Formula, Symmetry, System, Method, Volume [Å³ per atom]
AlBN2, "P-4m2, No. 115", -3% uniaxial strain along [100], SCAN+rVV10, 7.8